DFT results

Crystal, Space group, Theory, Result
Mg₂BaNaCl₇, Imma, r²SCAN+rVV10, unit cell volume (Z = 4) 1099 Å³; volume per atom 24.97 Å³
InSn₃N, Pm-3m, PET-OMAD-S (machine-learned potential), conventional cell volume (Z = 1) 109.6 Å³
BaCaIn2Al2Te8, P422, PET-MAD-S 1.6 (machine-learned potential), volume of the conventional unit cell (14 atoms) 500.6 Å³
Zn₂BeSe₂Te, P3m1, BEEF-vdW, unit cell volume 142.2 Å³; number of atoms in the cell 6